1. PtCoCu2Al4 (space group I4/mmm): PET-OMat-S (machine-learned potential) volume of the conventional unit cell (Z = 2) 212.5 Å³
2. SrCa4MgO6 (space group C2/m, No. 12): rigid-ion Morse (force field) volume of the conventional unit cell (24 atoms) 324.1 Å³
3. Ce2Dy6Lu4Pt3Al2Sn7O42 (space group P-3m1, No. 164): DFT-r2SCAN volume of the conventional unit cell 805.2 Å³, number of formula units Z 1
4. CsAlCl4 (space group I-4): r2SCAN+rVV10 volume of the conventional unit cell (Z = 2) 350.6 Å³
5. pyrochlore La2Ti2O7 (space group Fd-3m, No. 227): DFT-r2SCAN volume of the conventional unit cell (Z = 8) 1133 Å³
6. Cd4STe3 (space group C2/m, No. 12): PET-OMat-S (machine-learned potential) volume of the conventional unit cell 431.8 Å³, number of formula units Z 2
7. Na2Ti3Cl8 (space group R-3m, No. 166): r2SCAN+U volume of the conventional unit cell (hexagonal axes) 956.3 Å³, number of formula units Z 3
8. FeB-type ThSi: r2SCAN0 volume of the conventional unit cell 194.6 Å³, number of atoms in the cell 8, volume per atom 24.33 Å³
9. Cu3AlGa2O6 (space group C2/m, No. 12): DFT-PBEsol volume of the conventional unit cell (24 atoms) 254.5 Å³
10. Ta2Al3Ti2 (space group R-3m, No. 166): HISS volume of the conventional unit cell (hexagonal axes, Z = 3) 343.4 Å³
11. Sr2YVO6 (space group Fm-3m, No. 225): CHGNet 0.3.0 (machine-learned potential) volume of the conventional unit cell (Z = 4) 555.1 Å³
12. Cu8Al2Si (space group C2/m): DFT-r2SCAN volume of the conventional unit cell (Z = 2) 263.8 Å³
13. SrCu2Si2 (space group I4/mmm, No. 139): DFT-r2SCAN volume of the conventional unit cell (Z = 2) 172.5 Å³
14. CdIn2GeAs4 (space group I-42m): r2SCAN+rVV10 volume of the conventional unit cell 424.2 Å³, number of atoms in the cell 16
15. Sc3InN4 (space group Pmmm, No. 47): PET-MAD-S 1.6 (machine-learned potential) volume of the conventional unit cell (8 atoms) 93.11 Å³
16. Na2(NO3)I (space group P2/c, No. 13): DFT-r2SCAN volume of the conventional unit cell (14 atoms) 260.7 Å³